{"formula": "EuAl2Se4", "sg": "Cccm", "xc": "r2SCAN+U", "Curie–Weiss θ [K]": -3.2}
{"formula": "Fe3OF5", "sg": "Pm", "xc": "r2SCAN+U", "Curie–Weiss θ [K]": -477}